First-principles data

rock-salt lanthanum monosulfide (Fm-3m), biaxially strained by -2.4% in the (001) plane by PET-OMat-S (machine-learned potential) → lowest optical phonon frequency at Γ (imaginary shown as negative) 242.5 1/cm
hexagonal CuIr (P-6m2) by vdW-DF-cx → lowest optical phonon frequency at Γ (imaginary shown as negative) 99.18 1/cm
half-Heusler TiNiGe (F-43m), under 3 GPa by PBEsol → lowest optical phonon frequency at Γ (imaginary shown as negative) 253.8 1/cm, Tr(κ<sub>L</sub>)/3 at 300 K 26.59 W/(m K), Tr(κ<sub>L</sub>)/3 at 300 K with zero isotopic mass variance 29.72 W/(m K)
trigonal WSi<sub>3</sub>C<sub>4</sub> (P3m1) by GFN1-xTB (tight binding) → lowest optical phonon frequency at Γ (imaginary shown as negative) 82.01 1/cm
tetragonal AgZnPS<sub>4</sub> (I-4) by PET-OMat-S+D3(BJ) (machine-learned potential) → lowest optical phonon frequency at Γ (imaginary shown as negative) 53.47 1/cm, Tr(κ<sub>L</sub>)/3 at 300 K 1.822 W/(m K), in-plane (⊥ c) lattice thermal conductivity at 300 K 1.777 W/(m K), c-axis component of the lattice thermal conductivity tensor at 300 K 1.913 W/(m K), Tr(κ<sub>L</sub>)/3 at 300 K with zero isotopic mass variance 1.831 W/(m K)
trigonal TaNbC (P3m1) by PBEsol → lowest optical phonon frequency at Γ (imaginary shown as negative) 149.9 1/cm, phonon resistivity ρ<sub>ph</sub> perpendicular to c at T = 300 K 22.55 uOhm cm, phonon-limited electrical resistivity ρ<sub>c</sub> at 300 K 18.68 uOhm cm, λ<sub>e</sub>-ph 0.175, electronic MFP λ<sub>e</sub> (T = 300 K) 14.81 nm
rhombohedral Li<sub>2</sub>NbBiO<sub>6</sub> (R-3) by MACE-MPA-0+D3(BJ) (machine-learned potential) → lowest optical phonon frequency at Γ (imaginary shown as negative) 119.0 1/cm
ZnGeN2 (P3m1) by PET-OMat-S (machine-learned potential) → lowest optical phonon frequency at Γ (imaginary shown as negative) 122.0 1/cm
cubic potassium bismuthide (Fm-3m) by PBEsol → lowest optical phonon frequency at Γ (imaginary shown as negative) 55.90 1/cm
cubic RuWMo<sub>2</sub> (Fm-3m) by PET-OMAD-S (machine-learned potential) → lowest optical phonon frequency at Γ (imaginary shown as negative) 66.53 1/cm
tetragonal Cd<sub>2</sub>MgS<sub>2</sub>Se (I-4m2) by PBEsol → lowest optical phonon frequency at Γ (imaginary shown as negative) 43.86 1/cm, Tr(κ<sub>L</sub>)/3 at 300 K 6.602 W/(m K), in-plane (⊥ c) lattice thermal conductivity at 300 K 7.340 W/(m K), Tr(κ<sub>L</sub>)/3 at 300 K with zero isotopic mass variance 6.764 W/(m K)
ScAlP2 (P-4m2) by PET-MAD-S 1.6 (machine-learned potential) → lowest optical phonon frequency at Γ (imaginary shown as negative) 113.8 1/cm